Calculated properties

Q: What does r2SCAN+rVV10 give for Cs3Hg2CdCl9 in P-3m1?
A: The calculated band gap is 0.59 eV.

Task: estimate the HSE result for HfTiMoPd in P4mm ((001) in-plane biaxial strain of +1.2%).
Answer: calculated band gap 0.00 eV

Q: What does HISS give for Ga5AlN6 in Cmmm (+2% biaxial strain in the (001) plane, other dimensions held)?
A: The calculated band gap is 2.35 eV.

Task: estimate the r²SCAN result for Ni2IrSi in Fmmm.
Answer: calculated band gap 0.00 eV